Calculated properties

HfNb5C4 (C2/m) by DFT-r2SCAN -> σ$_{abs}$/V for a small spherical nanoparticle in water at λ = 400–700 nm 13 μm²/μm³, σ$_{abs}$/V for a small spherical nanoparticle in water at λ = 700–1350 nm 4.6 μm²/μm³
CoNi$_{2}$Rh (I4/mmm) by DFT-r2SCAN -> net spin moment 1.14 μ_B/atom